NaAg5Se (P4/nmm) | r2SCAN+rVV10 | net spin moment 0.00 μB per atom
Li3AgS2 (Ibam) | DFT-PBE | net spin moment 0.00 μB per atom
TlTaN2Br6 (Cm) | r2SCAN+rVV10 | net spin moment 0.00 μB per atom
As2TeSe2 (P21/c) | r2SCAN+rVV10 | net spin moment 0.00 μB per atom
Re2Al3Ge (P4mm) | DFT-PBE | net spin moment 0.00 μB per atom
Ba3CaBiI5 (Cmmm) | vdW-DF-cx | net spin moment 0.00 μB per atom
PdAuF5 (P-1) | DFT-HSE06 | net spin moment 0.00 μB per atom
MgTiV2N4 (P-3m1) | DFT-r2SCAN | net spin moment 0.00 μB per atom
LaBiAl2O6 (R3) | DFT-HSE06 | net spin moment 0.00 μB per atom
KBr (Pm-3m) | r2SCAN+rVV10 | net spin moment 0.00 μB per atom
CsH2AsO4 (Fdd2) | r2SCAN+rVV10 | net spin moment 0.00 μB per atom
AgBiTi2O6 (R3) | DFT-r2SCAN | net spin moment 0.00 μB per atom
Cu5Zn4Ga (C2/m) | DFT-r2SCAN | net spin moment 0.00 μB per atom
Li2PtP (F-43m) | DFT-r2SCAN | net spin moment 0.00 μB per atom
Cs3Co2O5 (C2/m) | r2SCAN+U (remark: the magnetic order is undecided) | net spin moment 0.10 μB per atom
sulvanite-type Cu3NbSe4 | DFT-r2SCAN | net spin moment 0.00 μB per atom
NaCl-type RbI | HSEsol | net spin moment 0.00 μB per atom
BaCo2Si2 (I4/mmm) | DFT-r2SCAN | net spin moment 0.00 μB per atom
Cs2Co2O5 (Cmcm) | r2SCAN+U | net spin moment 0.00 μB per atom
GdNi3B2 (P6/mmm) | DFT-r2SCAN | net spin moment 1.30 μB per atom
BaTaIr5B2 (I4/mmm) | DFT-PBE | net spin moment 0.00 μB per atom
NaTcO3 (Pm-3m) | DFT-r2SCAN | net spin moment 0.00 μB per atom
Co4CrSiO8 (C2) | PBE+U | net spin moment 0.14 μB per atom
Li4BaSb2 (P6_3/mmc) | DFT-r2SCAN | net spin moment 0.00 μB per atom